Simulation summary

- MgGeAs<sub>2</sub>(001) (I-42d) covered by As<sub>2</sub>O<sub>5</sub>(100) (P2<sub>1</sub>2<sub>1</sub>2<sub>1</sub>): r²SCAN+rVV10 work of separation (WoS) 2.26 J/m^2, shortest nearest-neighbor distance across the interface 1.74 Å, interface dipole potential step ΔV 0.97 eV
- orthorhombic MgTe<sub>2</sub>O<sub>5</sub> (Pbcn, #60): DFT (r2SCAN) elastic tensor component C<sub>11</sub> 115 GPa, elastic tensor component C<sub>12</sub> 30.1 GPa, elastic tensor component C<sub>13</sub> 55.8 GPa, elastic tensor component C<sub>22</sub> 125 GPa, elastic tensor component C<sub>23</sub> 38.7 GPa, elastic tensor component C<sub>33</sub> 99.1 GPa
- FeB-type NdPt: DFT (r2SCAN) N(E<sub>F</sub>) with SOC 0.55 per eV per atom
- monoclinic SrGa<sub>2</sub>As<sub>2</sub> (P2/m, #10), n-type carriers: HSE06 + SOC peak thermoelectric power factor per relaxation time at 300 K for a thermopower magnitude of 100 μV/K or more 1.8 ×10¹⁰ W/(m K² s)
- tetragonal Ca<sub>2</sub>InGa<sub>3</sub>Al<sub>4</sub> (P-4m2, #115): DFT (r2SCAN) In 5s electron count per atom (filled states) 1.0, indium 5s band centre (filled states only, Fermi level at zero) -6.30 eV, In 5p electron count per atom (filled states) 2.3, indium 5p band centre (filled states only, Fermi level at zero) -3.78 eV, Ga 4s electron count per atom (filled states) 1.1, gallium 4s band centre (filled states only, Fermi level at zero) -7.00 eV
- BaSn2O3 (C2/c), (010) surface, ending in Ba over O, from the bulk band edges: DFT (r2SCAN) CBM depth below vacuum 0.60 eV
- hexagonal MgZn<sub>6</sub>Ga<sub>6</sub> (P6/mmm, #191): DFT (r2SCAN) heat of formation 0.06 eV/atom
- YbFeB4 (Pbam): DFT (r2SCAN) Yb 5d partial density of states at the Fermi level per eV per Yb atom 0.098, Yb 4f partial density of states at the Fermi level per eV per Yb atom 1.11, Fe 3d partial density of states at the Fermi level per eV per Fe atom 0.48, B 2p partial density of states at the Fermi level per eV per B atom 0.069